* GaSnGeP (space group R3m): DFT-HSE06 net magnetic moment 0.00 μB per formula unit
* In2NbO5 (space group Pnma): DFT-r2SCAN (remark: the magnetic order is undecided) net magnetic moment 0.60 μB per formula unit
* Y2Mn7O10 (space group C2/m): r2SCAN+U net magnetic moment 0.00 μB per formula unit
* crednerite (CuMnO2): SCAN (remark: in its own antiferromagnetic order) net magnetic moment 0.00 μB per formula unit
* GaGe3Si6 (space group I-4m2): DFT-r2SCAN net magnetic moment 0.00 μB per formula unit
* Na2FeO4 (space group Cmcm): r2SCAN+U net magnetic moment 0.00 μB per formula unit
* LaGaTe2 (space group Cmcm): r2SCAN+rVV10 net magnetic moment 0.00 μB per formula unit
* YAl3N4 (space group Cm): DFT-r2SCAN net magnetic moment 0.00 μB per formula unit
* Ti2B2C (space group R-3m): DFT-r2SCAN net magnetic moment 0.00 μB per formula unit
* Rb2Sr2NpO6 (space group C2/m): DFT-r2SCAN net magnetic moment 1.00 μB per formula unit
* InAsSe3 (space group Cmc21): rev-vdW-DF2 net magnetic moment 0.00 μB per formula unit
* Ni2CoSn (space group F-43m): WC (remark: not the ground state) net magnetic moment 0.90 μB per formula unit
* Li4O(OH)2 (space group C2/m): DFT-r2SCAN net magnetic moment 0.00 μB per formula unit
* SrAs2 (space group P21/m): DFT-HSE06 net magnetic moment 0.00 μB per formula unit
* CuHgO2 (space group I4_1/a): r2SCAN+U net magnetic moment 0.00 μB per formula unit
* Mg2CrAu (space group P4/mmm): DFT-r2SCAN net magnetic moment 1.45 μB per formula unit
* SrCa3Se4 (space group P3m1): DFT-PBE net magnetic moment 0.00 μB per formula unit
* Mn6Co6Ga3Ge (space group R-3m): DFT-r2SCAN (remark: the magnetic order is undecided) net magnetic moment 11.93 μB per formula unit
* Li2ThN2 (space group P-3m1): DFT-r2SCAN net magnetic moment 0.00 μB per formula unit
* NiMnO3 (space group Pnma): r2SCAN+U net magnetic moment 0.00 μB per formula unit
* BaSiH2 (space group Pnma): DFT-r2SCAN net magnetic moment 0.00 μB per formula unit
* La11V4O26 (space group P-1): DFT-r2SCAN net magnetic moment 1.00 μB per formula unit
* hexagonal MnAs: DFT-PBEsol (remark: in its own antiferromagnetic order) net magnetic moment 0.00 μB per formula unit
* W5Mo7 (space group P2/m): DFT-r2SCAN net magnetic moment 0.00 μB per formula unit
* CrVO4 (space group Pnc2): r2SCAN+U net magnetic moment 3.0 μB per formula unit
* NaMg2GaTe4 (space group Pc): r2SCAN+rVV10 net magnetic moment 0.00 μB per formula unit
* Zr4CrN5 (space group R-3m): SOGGA (remark: another spin order may be lower) net magnetic moment 2.18 μB per formula unit
* SiTeS (space group P2_1/c): r2SCAN+rVV10 net magnetic moment 0.00 μB per formula unit
* HfZrSe4 (space group Pmc2_1): r2SCAN+rVV10 net magnetic moment 0.00 μB per formula unit
* Na3YF8 (space group Immm): DFT-r2SCAN net magnetic moment 0.00 μB per formula unit
* Ca3InN (space group Pm-3m): DFT-r2SCAN net magnetic moment 0.00 μB per formula unit
* TiNi9In2 (space group P4/mmm): DFT-r2SCAN net magnetic moment 1.66 μB per formula unit